First-principles data

compound  symmetry  functional  ρλ along the worst axis [×10⁻¹⁶ Ω m²]
La3In4Ga2  C2/m  r²SCAN  26.7